According to r2SCAN+rVV10 with HSE06 band edges, fcc Au (111) on top of α-BiTaO4 (010) (remark: this method failed a lab check: a barrier's change between two metals on one substrate) has an n-SBH of 2.63 eV and a p-SBH of 1.58 eV.
According to r2SCAN+rVV10 with HSE06 band edges, the AlF3 (11−20)/Bi (0001) interface has an n-SBH of 1.71 eV.
According to r2SCAN+rVV10 with HSE06 band edges, pyrite-type CuS2 (100) on top of cubic BaZrO3 (100) (remark: this method failed a lab check: a barrier's change between two metals on one substrate) has an n-SBH of 3.56 eV and a p-SBH of 1.12 eV.
At the r2SCAN with HSE06 band edges level, an α-FeSi2/Si (100) Schottky contact, with Sc segregated at the interface (remark: this method failed its lab check) shows an n-SBH of 0.53 eV and a p-SBH of 0.59 eV.
According to r2SCAN+rVV10 with HSE06 band edges, Pbam Ru5Si3(110) on Fd-3m Ge(110) (remark: this method failed a lab check: a barrier's change between two metals on one substrate) has an n-SBH of 0.648 eV and a p-SBH of 0.0229 eV.
At the r2SCAN+rVV10 with HSE06 band edges level, CsCl-type SmRh (100) on top of mullite-type Bi2Al4O9 (001) (remark: this method failed a lab check: a barrier's change between two metals on one substrate; 4f levels left out) shows an n-SBH of 0.72 eV and a p-SBH of 3.14 eV.
At the r2SCAN with HSE06 band edges level, a PdZn/GaN (10-10) Schottky contact (remark: this method failed its lab check) shows an n-SBH of 1.38 eV and a p-SBH of 1.77 eV.
At the r2SCAN+rVV10 with HSE06 band edges level, the anatase-structured TiO2 (101)/Bi (0001) interface shows an n-SBH of 0.299 eV.
At the r2SCAN+rVV10 with HSE06 band edges level, fcc Cu (111) on top of monoclinic PrCuS2 (001) (remark: this method failed a lab check: a barrier's change between two metals on one substrate; 4f levels left out) shows an n-SBH of 0.908 eV and a p-SBH of 1.15 eV.
According to r2SCAN with HSE06 band edges, a ZrRu2/3C-SiC (110) Schottky contact (remark: this method failed its lab check) has an n-SBH of 0.19 eV and a p-SBH of 2.03 eV.
According to r2SCAN+rVV10 with HSE06 band edges, single-layer HfS2 in contact with Rh (111) (remark: the sheet didn't stay whole; this method failed a lab check: a barrier's change between two contacts, against spectra) has an n-SBH of 0.859 eV and a p-SBH of 1.194 eV.
At the r2SCAN with HSE06 band edges level, an Yb3Ge5/AlAs (001) Schottky contact (remark: this method failed a lab check: a barrier's change between two contacts on one III–V crystal; this method failed a lab check: a barrier's change between two nitrides or other such compounds on Si or Ge) shows an n-SBH of 0.56 eV and a p-SBH of 1.44 eV.
According to r2SCAN+rVV10 with HSE06 band edges, P63/mmc Ti2AlN(0001) on P-3m1 La2O3(0001) (remark: this method failed a lab check: a barrier's change between two metals on one substrate) has an n-SBH of 0.752 eV and a p-SBH of 4.52 eV.
At the r2SCAN with HSE06 band edges level, TiB2 on Ga2AsP(110) (remark: this method failed a lab check: a barrier's change between two contacts on one III–V crystal; this method failed a lab check: a barrier's change between two nitrides or other such compounds on Si or Ge) shows an n-SBH of 0.89 eV and a p-SBH of 0.91 eV.
According to r2SCAN+rVV10 with HSE06 band edges, the YF3 (010)/Al (001) interface has an n-SBH of 3.26 eV.
At the r2SCAN with HSE06 band edges level, a Zr5Si3/Si (100) Schottky contact, with P segregated at the interface (remark: this method failed its lab check) shows an n-SBH of 0.29 eV and a p-SBH of 0.83 eV.